Task: estimate the r²SCAN+U shifted to the HSE06 gap result for K<sub>2</sub>Mn(PO<sub>4</sub>)<sub>2</sub> in P-3, #147.
Answer: refractive index at long wavelengths 1.79, electronic permittivity 3.19, refractive index at 589 nm 1.85, birefringence at long wavelengths 0.006, birefringence at 589 nm 0.007 and Abbe number 14

Task: estimate the r²SCAN result for SrTiTaIr<sub>2</sub> in I-4m2, #119.
Answer: resistivity times mean free path along worst axis 21.6 ×10⁻¹⁶ Ω m²